compound  space group  system  theory  remark  highest power factor over relaxation time (with a coefficient of at least 100 microvolt per K, 300 K) [×10¹⁰ W/(m K² s)]
Bi2Ge2Se5  P-3m1  holes  r2SCAN + spin-orbit coupling  The undoped crystal's own electrons and holes change the coefficient by 10 μV/K or more up to 10¹⁹ per cm³ at 600 K and up to 10²⁰ at 900 K, and the second set's often at heavier doping and lower temperature too. Those values hang on the gap, and on giving electrons and holes the same relaxation time. r2SCAN usually makes a gap too narrow. HSE06 gives these bands a gap of 0.39 eV  22